First-principles data

Formula & Space group & Functional & m$_e$* (∥ ab) [m₀] \\
\hline
Cs3Ca2I7 & I4/mmm & r2SCAN+rVV10 & 0.41 \\